DFT results

Calculations on the U 4f level in trigonal BiScUO6 in P-31c, trigonal (reference: uranium, in space group 63) with r²SCAN yield a binding energy below the valence band edge of 379.87 eV and an initial-state core-level shift of 0.91 eV.